First-principles data

| crystal | space group | method | remark | result |
|---|---|---|---|---|
| Mn2CoGe2 | P21/m | r²SCAN | - | net magnetic moment per formula unit 0.00 μB |
| CuTaS3 | Cmcm | rev-vdW-DF2 | - | net moment 0.00 μB/formula unit |
| GeTaN3 | Pnma | r²SCAN | - | net moment 0.00 μB per formula unit |
| MoAu6Zn | P4/mmm, #123 | r2SCAN-L | doubtful: a missing or small moment may come from starting with too little spin, or none | magnetic moment 0.00 μB per formula unit |
| ZrVSe2Te2 | Pm, #6 | LDA | another spin order may be lower | magnetic moment 1.24 μB per formula unit |
| Rb2KNpF6 | P21/c, #14 | r2SCAN+U | - | total spin moment 4.0 μB/formula unit |
| Y3Ge2Te | Pmmn | r²SCAN | - | net moment 0.00 μB per formula unit |
| Fe7Co2Al3 | C2/m, #12 | LDA | another spin order may be lower | net moment 14.83 μB per formula unit |
| AcInSi | I41md, #109 | r²SCAN | - | net magnetic moment 0.00 μB/formula unit |
| Tl2LiMnH6 | P-3m1, #164 | PBEsol+SOC | another spin order may be lower | total spin moment 2.00 μB per formula unit |
| LiO3 | Fdd2 | r²SCAN | - | net magnetic moment 1.0 μB per formula unit |
| L12 Ni3Sn | Pm-3m | PBE | - | magnetic moment per formula unit 0.00 μB |
| L21 Ni2TiGa | - | r2SCAN+D3 | - | magnetic moment 0.00 μB/formula unit |
| Ca2CrSbO5 | Ima2, #46 | r²SCAN | - | magnetic moment 0.00 μB per formula unit |
| TlCuO | C2/m | r2SCAN+U | - | total magnetic moment 0.00 μB/formula unit |
| Mn5O8 | F-43m, #216 | PBE | - | magnetic moment 5.00 μB/formula unit |
| Pd5GeSb | P4/mmm, #123 | r²SCAN | - | net magnetic moment 0.00 μB per formula unit |
| CaAl2O4 | Fd-3m | HSE06 | - | magnetic moment 0.00 μB/formula unit |
| SnNiF4 | C2/c, #15 | PBE+U | - | net moment 0.00 μB per formula unit |
| HgCd2Se2S | Cmc21, #36 | HSE06+D3 | - | net magnetic moment 0.00 μB/formula unit |
| Ba2CoSbO6 | C2/m, #12 | r2SCAN+U | - | magnetic moment 0.00 μB per formula unit |
| Ba4SrO(O2)4 | I4/mmm | r²SCAN | - | net moment 0.00 μB/formula unit |
| CaIr | Pm-3m | PBE | - | total magnetic moment 0.00 μB/formula unit |
| Cd4Mn2S3Se3 | P3m1, #156 | PBEsol | another spin order may be lower | magnetic moment per formula unit 10.00 μB |
| Hf5Fe4Co | P4/mmm | r²SCAN | - | net moment 0.00 μB/formula unit |
| Sc4Rh7As6 | Im-3m, #229 | r²SCAN | - | magnetic moment 0.00 μB/formula unit |
| Rb2NaMoCl6 | Fm-3m, #225 | r2SCAN+U+rVV10 | - | magnetic moment 0.00 μB per formula unit |
| Mn3Si (trimanganese silicide) | P63/mmc, #194 | SCAN+rVV10 | not the ground state | net moment per formula unit 5.05 μB |
| Cs2Rb3KTa2O8 | R3 | r²SCAN | - | net moment 0.00 μB/formula unit |
| Ti4Rh3 | I4/mmm, #139 | r2SCAN-L | - | total magnetic moment 0.00 μB per formula unit |
| Ba2TiTaO6 | P4/mmm, #123 | r²SCAN | other calculations of this phase find no net moment | total magnetic moment 0.69 μB/formula unit |
| Sr4ZnO5 | Pmn21, #31 | r²SCAN | - | magnetic moment 0.00 μB/formula unit |